Computed values

formula  symmetry  case  functional  remark  magnetic moment [μB/atom]
CsCl-type MnRh  -  parallel spins  AM05  -  2.02
monoclinic F5PbRu  C2/c, no. 15  -  r²SCAN  -  0.00
Mg4FeRh5  P4/mmm  -  r²SCAN  -  0.46
Sc7C2Bi3  Cmmm  -  r²SCAN  -  0.00
rhombohedral NY2  R-3m, no. 166  -  r2SCAN+D4  -  0.00
tetragonal B2MnRu5Ta2  P4/mbm, no. 127  -  r²SCAN  -  0.29
α-B2O3  -  -  r²SCAN  -  0.00
tetragonal FeRhTi2  P4/mmm, no. 123  -  r²SCAN  -  0.17
HoRh2B2C  I4/mmm  -  PBEsol+SOC  not the ground state  0.61
triclinic Lu3S8Sm  P1, no. 1  -  TASK  -  0.44
TiSnNbO6  P-31c  -  r2SCAN+U  -  0.00
CsCePdCl6  C2  -  r2SCAN+U  -  0.00
Cs2TlGaTe4  I-42m  -  r²SCAN  -  0.00
cubic AgCu3F12Li4  Im-3, no. 204  -  r2SCAN+U  -  0.10
AlTiO3  C2  -  r2SCAN+U  the magnetic order is undecided  0.20
rhombohedral AgCuF6  R-3, no. 148  -  rSCAN  -  0.00
trigonal At2Gd2Si  P-3m1, no. 164  -  r2SCAN+rVV10  -  0.00
Rb2TcBr6  Fm-3m  -  r2SCAN+rVV10  -  0.00
tetragonal Ca2Sr  P4/nmm, no. 129  -  r²SCAN  -  0.13
trigonal O2SeY2  P-3m1, no. 164  -  HSE  -  0.00
orthorhombic O3Rb2Sn2  Pnma, no. 62  -  r²SCAN  -  0.00
orthorhombic FeRu5Ta6  Immm, no. 71  -  r²SCAN  -  0.00
hexagonal Co4FePa  P-6m2, no. 187  -  OFR2  -  1.08
tetragonal BaPd2Sb2  I4/mmm, no. 139  -  r²SCAN  -  0.00